DFT results

According to r²SCAN+D3(BJ), sulfur (R3̄) (at 1.5 GPa) has a reciprocal of the direction-averaged inverse hole effective mass of 2.042 m_0.

At the r²SCAN with HSE06 band edges level, Mg₅Ga₂ on a ZnO (0001) substrate (remark: this method failed its lab check) shows a Schottky barrier Φ_n of -0.88 eV and a Schottky barrier Φ_p of 3.38 eV.

According to r²SCAN, Sr3(BO3)P (P63/mmc) has a shear modulus G of 41.4 GPa, a Young's modulus of elasticity of 101 GPa, a ν of 0.22, a density of 3.83 g/cc, a bulk modulus B of 58.3 GPa and an A^U of 0.40.

According to r²SCAN+rVV10, NiN₄H₆O₄ (C2/m) (at 4 GPa) (remark: doubtful) has a CBM effective mass of 1.44 m_0.

According to r²SCAN+U, Y2Ni2O5 (P21) has a largest local moment of 1.57 μB, a saturation magnetization of 0.00 T and a ferromagnetic stabilization energy relative to the lowest competing magnetic order of -62 meV per magnetic atom.

According to r²SCAN, Y2VPt3Si4 (P-4m2) has an average Bader charge of Y of 1.79 e, an average Bader charge of V of 0.86 e, an average Bader charge of Pt of -2.16 e and an average Bader charge of Si of 0.51 e.

At the r²SCAN+rVV10 level, NaY(SeO3)2 (R3) shows an incompressibility of 36 GPa.

At the PBE0 level, S on O's site next to Zn on Ga's site in β-Ga2O3 (C2/m) shows a transition level ε(+3/+1) measured from the VBM of 2.12 eV and a transition level ε(+1/-1) measured from the VBM of 2.35 eV.

At the r²SCAN level, Ni₅RuPt₄ (P4/mmm) (remark: metallic, and in good metals electrons carry most of the heat) shows a ratio of bulk to shear moduli (K/G) of 2.27, a speed of sound (longitudinal) of 5.06 km s⁻¹, a shear wave velocity of 2.67 km s⁻¹, a mean sound velocity v_m of 2.98 km s⁻¹, a T_D of 379 K and a minimum lattice contribution to the thermal conductivity of 1.1 W/(m K).

At the r²SCAN+rVV10 level, hexagonal InN (112̄0)/zinc-blende AlSb (110) shows an interfacial work of separation of 1.67 J m⁻², a d_min (film–substrate) of 1.78 Å and an interfacial dipole energy of -0.18 eV.

According to r²SCAN, ScAl3N4 (P3m1) has a V/N of 10.9 Å^3/atom.

At the r²SCAN+rVV10 with HSE06 band edges level, the HfO₂ (210) (polar orthorhombic hafnia structure)–Ag (111) interface shows a Schottky barrier Φ_n of 2.69 eV.

According to r²SCAN, Ho₃Ni₆Al₂ (Im3̄m) has an average Bader charge of Ho of 1.31 e, an average Bader charge of Ni of -1.05 e and an average Bader charge of Al of 1.19 e.

According to r²SCAN, Sc₄NiIr₂Zn (R3̄m) has a shear modulus G of 52.4 GPa, a Young's modulus of elasticity of 139 GPa, a ν of 0.33, a density of 8.53 g/cc, a bulk modulus B of 137 GPa and an A^U of 0.39.

At the r²SCAN level, Sr₂Te₃O₈ (C2/c) shows an enthalpy of formation of -1.86 eV atom⁻¹.

At the r²SCAN+U level, VSF3 (P21/c) shows an rms vibrational amplitude of vanadium along a single axis at T = 0 K of 0.044 Å, an rms vibrational amplitude of sulfur along a single axis at T = 0 K of 0.057 Å and an rms vibrational amplitude of fluorine along a single axis at T = 0 K of 0.069 Å.